DFT results

Task: estimate the r²SCAN result for monoclinic Ca2In3MgPt2 (Cm, no. 8).
Answer: ρ × λ (worst axis) 27.0 ×10⁻¹⁶ Ω m²

Task: estimate the r²SCAN result for orthorhombic Er3Ru4Si12 (Cmce, no. 64).
Answer: mean atomic volume 15.8 Å3/atom

Q: What does r²SCAN give for monoclinic Cd2K3O6Sb (C2/m, no. 12)?
A: The average net Bader charge per K atom is 0.82 e, the average net Bader charge per Cd atom is 1.25 e, the average net Bader charge per Sb atom is 2.93 e and the average net Bader charge per O atom is -1.32 e.

Q: What does HSE give for monoclinic Ag2In2S3Se (C2, no. 5) (under biaxial strain of +1% in the (001) plane) (remark: without LO-TO splitting)?
A: The highest-frequency Γ mode without LO–TO splitting is 319 cm-1.